crystal  symmetry  case  functional  remark  result  observed
gamma-MoC  P-6m2, No. 187  -  DFT (r2SCAN)  -  fully quasi-harmonic mean linear thermal expansivity at room temperature computed with r2SCAN 4.1 10⁻⁶/K; degree of cancellation of the positive thermal expansivity contribution by negative-γ phonon modes at room temperature (r2SCAN meta-GGA) 0.00 %; lowest principal thermal expansivity at room temperature from r²SCAN 3.7 10⁻⁶/K; highest linear thermal expansivity over all directions at room temperature from r2SCAN 4.2 10⁻⁶/K  MoC (hexagonal): linear thermal expansion coefficient 5.76 10⁻⁶/K
MgCd3Te4  Amm2, No. 38  -  r2SCAN+rVV10  -  magnetic moment per atom 0.0 μB/atom  -
CoInTeO6  P312, No. 149  -  r2SCAN+U  -  one-dimensional r.m.s. amplitude of vibration of cobalt atoms at 0 K 0.033 Å; one-dimensional r.m.s. amplitude of vibration of indium atoms at 0 K 0.032 Å; one-dimensional r.m.s. amplitude of vibration of tellurium atoms at 0 K 0.027 Å; one-dimensional r.m.s. amplitude of vibration of oxygen atoms at 0 K 0.051 Å  -
ZrRhCuSn  F-43m  -  DFT (r2SCAN)  -  enthalpy of formation -0.6 eV atom⁻¹  -
chalcopyrite CdGeAs2  I-42d, No. 122  -  DFT (PBEsol)  -  enthalpy of formation -0.1 eV atom⁻¹  formation enthalpy -64.8 kJ/mol
PbCdSn2S4  Pm  neutral S vacancy (next to 4 Pb and 2 Sn), 32-atom cell, from the pure elements  r2SCAN+rVV10  -  ΔEf 2.4 eV  -
Ba2CaB2S6  C2/m  -  SevenNet-l3i5+D3(BJ) (machine-learned potential)  -  average volume per atom 24 Å^3/atom  -
SrZn2Si2  P4/nmm  -  DFT (r2SCAN)  -  DOS at EF 0.20 per eV per atom  -
CrSnO4  Cmmm, No. 65  -  DFT (r2SCAN)  -  volume magnetization μ0M 0.36 T; electron spin polarisation at εF 100 %  -
crystalline TiAlN2 gate on ZrO2, interfacial oxygen 7 nm⁻²  -  -  r2SCAN with HSE06 band edges  a learned potential made the glass; doubtful  hole Schottky barrier 1.894 eV  -
Sc6RhAg  I4/mmm, No. 139  -  DFT (r2SCAN)  -  magnetic moment per atom 0.0 μB/atom  -
Sr4Hf3O10  Cmce  -  DFT (r2SCAN)  -  calculated smallest direct gap including spin–orbit coupling (SOC) 4.73 eV  -
Gd2O2Se  P-3m1, No. 164  -  DFT (r2SCAN)  -  average phonon frequency of the Gd atoms 135 cm^-1; average phonon frequency of the O atoms 387 cm^-1; average phonon frequency of the Se atoms 149 cm^-1  -
Rb(O2)F2  P-1  -  hybrid DFT (HSE06)  -  calculated smallest direct band-gap energy Eg,dir 2.36 eV  -
Cu2AsF6  C2/c, No. 15  -  r2SCAN+U+rVV10  -  number of electrons in occupied 2p states per F atom 5.5; occupied F 2p band center relative to the Fermi level -6.04 eV  -
Ca2ZnN2  I4/mmm, No. 139  native Ca interstitial  r2SCAN with HSE06 band edges  further charges may be stable  (+2/+1) CTL above the VBM 0.68 eV; (+2/+1) CTL below the CBM 0.97 eV; (+1/0) CTL above the VBM 1.47 eV  -
HfTi6SiC4  P-6m2, No. 187  -  HSEsol  -  density of electronic states g(E) within roughly 0.4 eV on either side of the Fermi level 0.312 states/eV per atom  -
amorphous Zn75Si25 oxide  -  -  r2SCAN+rVV10  a learned potential made the glass  constant-volume specific heat (harmonic approximation, 500 K) 0.644 J g⁻¹ K⁻¹; constant-volume specific heat (harmonic approximation, 600 K) 0.669 J g⁻¹ K⁻¹  -
Pd3Cu2Al  Cmmm, No. 65  -  DFT (r2SCAN)  -  DOS at EF 0.28 per eV per atom  -
Zn2(PO4)F  C2/c, No. 15  -  DFT (r2SCAN)  -  average net Bader charge per Zn atom 1.47 e; average net Bader charge per P atom 3.88 e; average net Bader charge per O atom -1.51 e; average net Bader charge per F atom -0.78 e  -
AgZnGaTe3  Cm, No. 8  (010) face, top layer AgZnGaTe3, then AgZnGaTe3, from the bulk band edges  hybrid DFT (HSE06)  -  E_vac − E_VBM 5.1 eV  -
TbAu2Al2  P4/nmm, No. 129  -  DFT (r2SCAN)  -  interband contribution to ε2 at 3 eV 9.0; interband contribution to ε2 at 5 eV 7.7  -
Ba3Fe2O5Br2  I2_13, No. 199  -  r2SCAN+U  -  elastic shear modulus 23.4 GPa; E 62.8 GPa; Poisson ratio 0.35; density ρ 4.93 g/cm^3; bulk modulus of elasticity 67.6 GPa; universal anisotropy index (5G_V/GR + KV/KR − 6) 0.39  -
SrPb2SnBr8  P2/m, No. 10  -  hybrid DFT (HSE06)  -  calculated bandgap energy 3.0 eV  -
diamond cubic Si  Fd-3m  C on Si's site next to Zn on Si's site  hybrid DFT (HSE06)  -  μ_spin(q = 0) 2 μB; μ_spin(q = -1) 1 μB; μ_spin(q = -2) 0 μB  -
tetragonal CsPb2Cl5  I4/mcm, No. 140  free holes  HSE06 + SOC  -  S at carrier concentration 1e+18 cm⁻³ and T = 900 K 807 μV K⁻¹; S at carrier concentration 1e+19 cm⁻³ and T = 900 K 609 μV K⁻¹; S at carrier concentration 1e+20 cm⁻³ and T = 900 K 410 μV K⁻¹; S at carrier concentration 1e+21 cm⁻³ and T = 900 K 207 μV K⁻¹  -
C20H13ClS  P-1  -  r2SCAN+rVV10  -  elastic constant C45 1.8 GPa; elastic constant C46 0.7 GPa; elastic constant C56 -2.5 GPa  -
La2Ni4AuSn3  P-4m2  -  DFT (r2SCAN)  -  calculated bandgap energy 0.0 eV  -
β-CaB4O7  -  native O interstitial, growth conditions most conducive to defect formation  r2SCAN with HSE06 band edges  further charges may be stable  formation energy in the +1 charge state with the Fermi level at the valence band maximum 2.76 eV; formation energy in the 0 charge state with the Fermi level at the valence band maximum 4.37 eV; formation energy in the -1 charge state with the Fermi level at the valence band maximum 8.53 eV; formation energy in the -2 charge state with the Fermi level at the valence band maximum 13.00 eV  -
P4_2/mbc PdSe(110)/P4_2/mnm SnO2(110) stack  -  -  r2SCAN+rVV10  -  ideal work of separation (W_sep) 0.432 J/m^2; closest atomic contact across the interface 1.85 Å; interface dipole potential step ΔV -0.495 eV  -
Ti4SiO  P2/m, No. 10  -  DFT (LDA)  -  wavenumber of the lowest-lying optical phonon at the Brillouin zone centre (negative if imaginary) 61.53 cm^-1  -
F-43m ZrCoBi(110) on a Fd-3m La2Hf2O7(110) substrate  -  -  r2SCAN+rVV10 with HSE06 band edges  -  valence-band offset (ZrCoBi minus La2Hf2O7) 3.43 eV; conduction-band offset (ZrCoBi minus La2Hf2O7) -1.17 eV  -